Simulation summary

Crystal, Space group, Theory, Result
As₂BaCo, Fmm2, r²SCAN, energy above hull 71 meV/atom; cohesive energy 3.83 eV/atom; states at Fermi level 0.40 per eV per atom; unenhanced Sommerfeld coefficient 3.72 mJ/(mol K²); density 6.16 g/cm³
EuPSn, P4/nmm, r2SCAN+rVV10, energy above hull 0.0 meV/atom; cohesive energy 4.12 eV/atom; states at Fermi level 0.58 per eV per atom; unenhanced Sommerfeld coefficient 4.11 mJ/(mol K²); density 6.42 g/cm³; formation energy with spin-orbit coupling -0.986 eV/atom
CaZn₁₂, I4/mmm, r²SCAN, energy above hull 46 meV/atom; cohesive energy 1.67 eV/atom; states at Fermi level 0.23 per eV per atom; unenhanced Sommerfeld coefficient 7.2 mJ/(mol K²); density 6.86 g/cm³
BaCu₂F₈Rb, I-4, r²SCAN, energy above hull 109 meV/atom; cohesive energy 4.00 eV/atom; states at Fermi level 0.41 per eV per atom; unenhanced Sommerfeld coefficient 11.5 mJ/(mol K²); density 4.56 g/cm³
Au₃SiSn₂, C2/c, r²SCAN, energy above hull 84 meV/atom; cohesive energy 3.58 eV/atom; states at Fermi level 0.36 per eV per atom; unenhanced Sommerfeld coefficient 5.04 mJ/(mol K²); density 10.38 g/cm³; formation energy with spin-orbit coupling -0.023 eV/atom
CuS₂Sc₆Se₃, C2/m, r²SCAN, energy above hull 33 meV/atom; cohesive energy 5.13 eV/atom; states at Fermi level 0.33 per eV per atom; unenhanced Sommerfeld coefficient 9.2 mJ/(mol K²); density 4.55 g/cm³
Ag₆Mg₈Zn, R-3, r²SCAN, energy above hull 97 meV/atom; cohesive energy 2.25 eV/atom; states at Fermi level 0.43 per eV per atom; unenhanced Sommerfeld coefficient 15.3 mJ/(mol K²); density 4.94 g/cm³
CaInSb, I4/mmm, r2SCAN+rVV10, energy above hull 112 meV/atom; cohesive energy 3.23 eV/atom; states at Fermi level 0.63 per eV per atom; unenhanced Sommerfeld coefficient 4.44 mJ/(mol K²); density 5.40 g/cm³; formation energy with spin-orbit coupling -0.680 eV/atom